formula; symmetry; method; volume of the unit cell [Å³]; number of formula units Z
Li2BeF4; Fd-3m; r²SCAN+rVV10; 454.7; 8
Sr4SiGeO8; F222; HSE06; 874.0; 4